Compound  Space group  Method  Result
MgZn3S4  Pm  r2SCAN  phonon cutoff frequency 406 cm⁻¹; frequency of the highest longitudinal optical (LO) mode at the Γ point 400 cm⁻¹; phonon band centre 222 cm⁻¹; Debye temp. (from avg. phonon frequency) 425 K; width of the largest phonon bandgap 9 cm⁻¹; zero-point energy (ZPE) 41.2 meV per atom
BaRh2Ge2  I4/mmm  r2SCAN  phonon cutoff frequency 263 cm⁻¹; phonon band centre 157 cm⁻¹; Debye temp. (from avg. phonon frequency) 301 K; width of the largest phonon bandgap 42 cm⁻¹; zero-point energy (ZPE) 29.2 meV per atom; specific heat capacity at constant volume cV (T = 298 K) 0.241 J g⁻¹ K⁻¹